DFT results

| compound | space group | method | volume of the unit cell (28 atoms) [Å³] | volume per atom [Å³] |
|---|---|---|---|---|
| Ba4Sb3 | I-43d, cubic | r2SCAN+rVV10 | 1139 | 40.69 |